CaAl₂Te₄ (P4/nbm), vacant Al site (Vac_Al), Wyckoff position 2d (0.75, 0.25, 0.5); r²SCAN+rVV10 with HSE06 band edges (remark: further charges may be stable); zero phonon line (electron capture at charge -2): 0.65 eV; relaxation energy (electron capture at charge -2): 0.35 eV; mean phonon energy (electron capture at charge -2): 21 meV; lower bound on the Huang Rhys factor (electron capture at charge -2): 17.0; classical barrier to nonradiative capture (electron capture at charge -2): 0.06 eV
Pb₅Zr₄TiO₁₅ (Cm), substitutional Bi on the Pb site (Bi_Pb), 2a site at (-0.0, 0, 0.41); r²SCAN with HSE06 band edges; zero phonon line (hole capture at charge -3): 3.12 eV; relaxation energy (hole capture at charge -3): 0.87 eV; mean phonon energy (hole capture at charge -3): 41 meV; classical barrier to nonradiative capture (hole capture at charge -3): 1.47 eV; emission peak if radiative (hole capture at charge -3): 2.26 eV; emission width at 300 K (hole capture at charge -3): 0.55 eV
wurtzite CdS (P6₃mc), substitutional Co on the Cd site (Co_Cd); r²SCAN+rVV10 with HSE06 band edges; zero phonon line (electron capture at charge +1): 2.01 eV; relaxation energy (electron capture at charge +1): 0.26 eV; mean phonon energy (electron capture at charge +1): 36 meV; lower bound on the Huang Rhys factor (electron capture at charge +1): 7.2; classical barrier to nonradiative capture (electron capture at charge +1): 2.93 eV; emission peak if radiative (electron capture at charge +1): 1.75 eV
tetragonal PbTiO3 (P4mm), interstitial Cr; r²SCAN with HSE06 band edges (remark: further charges may be stable); zero phonon line (electron capture at charge +3): 2.21 eV; relaxation energy (electron capture at charge +3): 0.53 eV; mean phonon energy (electron capture at charge +3): 70 meV; lower bound on the Huang Rhys factor (electron capture at charge +3): 7.6; classical barrier to nonradiative capture (electron capture at charge +3): 1.33 eV; emission peak if radiative (electron capture at charge +3): 1.68 eV
MgCd₄Se₅ (I4̄), vacant Se site (Vac_Se), direct coordinates 0 0.5 0.25, Wyckoff symbol 2c; r²SCAN+rVV10 with HSE06 band edges (remark: further charges may be stable); zero phonon line (electron capture at charge +1): 1.27 eV; relaxation energy (electron capture at charge +1): 0.94 eV; mean phonon energy (electron capture at charge +1): 10 meV; lower bound on the Huang Rhys factor (electron capture at charge +1): 92.1; classical barrier to nonradiative capture (electron capture at charge +1): 0.03 eV
α-AlF₃, Fe at an interstitial site (Feᵢ); HSE06; zero phonon line (hole capture at charge +1): 6.20 eV; relaxation energy (hole capture at charge +1): 1.45 eV; mean phonon energy (hole capture at charge +1): 69 meV; lower bound on the Huang Rhys factor (hole capture at charge +1): 21.0; classical barrier to nonradiative capture (hole capture at charge +1): 3.88 eV; emission peak if radiative (hole capture at charge +1): 4.74 eV
Zr₂ON₂ (P1), N self-interstitial (Nᵢ); r²SCAN with HSE06 band edges (remark: further charges may be stable); zero phonon line (hole capture at charge 0): 1.35 eV; relaxation energy (hole capture at charge 0): 0.64 eV; mean phonon energy (hole capture at charge 0): 81 meV; lower bound on the Huang Rhys factor (hole capture at charge 0): 8.0; classical barrier to nonradiative capture (hole capture at charge 0): 0.19 eV; emission peak if radiative (hole capture at charge 0): 0.71 eV
CdZnS₂ (Pna2₁), S-on-Zn antisite (S_Zn); r²SCAN with HSE06 band edges; zero phonon line (hole capture at charge -1): 1.91 eV; relaxation energy (hole capture at charge -1): 0.95 eV; mean phonon energy (hole capture at charge -1): 20 meV; lower bound on the Huang Rhys factor (hole capture at charge -1): 48.4; classical barrier to nonradiative capture (hole capture at charge -1): 0.24 eV; emission peak if radiative (hole capture at charge -1): 0.96 eV